We ran r²SCAN+rVV10 on trigonal SrRh2P2 (#154) and found that its volume per atom is 18.3 Å^3/atom.
When orthorhombic La4AsP2 (#63) is calculated with r²SCAN+rVV10, the DOS(EF) is 0.50 per eV per atom.
When monoclinic LiCaAcSe3 (#11) is calculated with r²SCAN+rVV10, the shortest Li–Se bond length is 2.49 angstrom, the shortest Ca–Se bond length is 2.93 angstrom and the shortest Ac–Se bond length is 3.11 angstrom.
We ran PBEsol on a tetragonal YSc4(110) slab (#87) (film thickness 10.4 Å) and found that its DOS within ~0.2 eV of EF is 1.957 states/eV per atom.
When monoclinic Ca2NbN3 (#15) is calculated with r²SCAN+SOC, the intrinsic electron or hole concentration at 900 K is 1.1e+16 cm^-3.
When tetragonal Y2MgRu5B2 (#127) is calculated with r2SCAN, the DOS(EF) is 0.88 per eV per atom.
We ran r²SCAN+rVV10 on rhombohedral Ga2O3(10-11) grown on orthorhombic SrCaGe(100) and found that its work of separation per unit area is 2.28 J m-2, its minimum interfacial distance is 2.18 angstrom and its interface dipole is 2.80 eV.
We ran r2SCAN on tetragonal SrHfO3 and found that its per cent change in a-axis length for a unit-cell volume change of 1 per cent is 0.38 and its per cent change in c-axis length for a unit-cell volume change of 1 per cent is 0.23.
When trigonal Mn2GeI6 (#162) is calculated with vdW-DF-C09, the magnetic moment is 1.11 Bohr magnetons per atom.
We ran r2SCAN on trigonal BaCaMg2Ge2 (#164) (for T = 300 K) (remark: metallic, and in good metals electrons carry most of the heat; the lattice part leaves out scattering by electrons, so may be too high) and found that its a-axis κph within one 100 nm crystallite is 1.1 W/(m K), its κL ∥ b (within one 100 nm grain) is 1.1 W/(m K) and its lattice contribution to the thermal conductivity along c within one grain of size 100 nm is 0.59 W/(m K).
We ran r²SCAN and r²SCAN+rVV10 on cubic BaSrAuSb (#216) and found that its largest ωLO among the polar modes is 137 1/cm.
When cubic TiN(100) grown on tetragonal ZnAl2Se4(100) is calculated with r²SCAN+rVV10 (remark: this method failed a lab check: work of separation), the work of separation per unit area is 0.344 J m-2.
When Ag2GeTe2S (Cmc21) is calculated with r²SCAN+SOC, the energy separation of the spin-split valence bands is 7 meV, the spin-orbit-induced spin splitting in the conduction band is 46 meV and the spin-splitting parameter α of the conduction band is 1.3 eV Å.
When tetragonal NaMg2AlS4 (#121) (under biaxial strain of +2.4% in the (100) plane) is calculated with r2SCAN, the wavenumber of the lowest-lying optical phonon at the Brillouin zone centre (negative if imaginary) is 114.8 1/cm, the ε∞ (isotropic average) is 3.717 and the static refractive index n(0) averaged over directions is 1.928.
When an orthorhombic SrMgAu(010) slab (#62) (film thickness 6.7 Å) is calculated with r2SCAN, the average nearest-neighbour interatomic distance is 2.924 angstrom, the film thickness t from the outermost nuclear positions is 4.558 angstrom and the minimum atomic pair distance r_min is 2.783 angstrom.
We ran HSE06 on the (010) surface of CuPt2S4 (P2/m) (ending in Cu2S2 over Pt, from the bulk band edges) and found that its surface electron affinity is 5.44 eV.
We ran r2SCAN on YPt2Si (Cmcm) and found that its average partial charge on yttrium by Bader partitioning is 1.80 e, its average partial charge on platinum by Bader partitioning is -1.24 e and its average partial charge on silicon by Bader partitioning is 0.68 e.
We ran r2SCAN on tetragonal Nb5Mn3 (#123) (remark: metallic, and in good metals electrons carry most of the heat) and found that its ratio of bulk to shear moduli (K/G) is 2.60, its longitudinal wave speed cL is 6.16 km s⁻¹, its transverse sound velocity is 3.10 km s⁻¹, its average speed of sound is 3.48 km s⁻¹, its Debye temperature is 418 K and its glass limit of κ_lat is 1.1 W/(m K).
When WMo3Se8 (P-6m2) is calculated with r²SCAN+rVV10, the orientation-averaged linear expansion coefficient α(300 K) is 7.9 ×10⁻⁶ K⁻¹, the average linear thermal expansion coefficient between 300 and 1000 K is 8.3 ×10⁻⁶ K⁻¹, the αL (full QHA, 300 K) is 8.4 ×10⁻⁶ K⁻¹, the average Gruneisen parameter at 300 K is 0.49, the thermal pressure slope αV·KT at 300 K is 0.89 MPa/K and the ΔVZP/V_static is 0.28 % of volume.
We ran HSE06 on a tellurium antisite on the barium site in monoclinic BaV2TeO8 (#14) (remark: From another starting structure this defect rearranged the whole cell, so a lower form exists, its energies are upper limits, and its levels may be wrong) and found that its (4+/2+) level relative to the valence band maximum is 1.06 eV, its (4+/2+) level's depth below the conduction band minimum is 2.82 eV, its (2+/+) level relative to the valence band maximum is 1.67 eV and its (2+/+) level's depth below the conduction band minimum is 2.21 eV.
When conduction-band electrons in α-GaPO4 (#152) is calculated with HSE06+SOC, the Seebeck coefficient α for a doping density of 1e+18/cm³ at 300 K is -403 uV/K, the Seebeck coefficient α for a doping density of 1e+19/cm³ at 300 K is -213 uV/K and the Seebeck coefficient α for a doping density of 1e+20/cm³ at 300 K is -69 uV/K.
We ran r2SCAN on rhombohedral AgZn3 (#166) and found that its root-mean-square Fermi speed ⟨v_F²⟩^(1/2) is 12.54 10⁵ m/s, its Drude plasma frequency for E ∥ a is 8.76 eV, its Drude plasma frequency for E ∥ b is 8.76 eV and its plasma frequency for light polarized along c is 8.52 eV.
When K2MgGeSe4 (I-42m) is calculated with r2SCAN, the E_f is -1.14 eV atom⁻¹.
We ran r²SCAN+rVV10 on monoclinic Pb2CdO2F2 (#12) and found that its layer thickness between outermost atomic planes is 3.03 angstrom, its d_interlayer (bulk) is 5.22 angstrom and its min. interlayer contact length is 3.00 angstrom.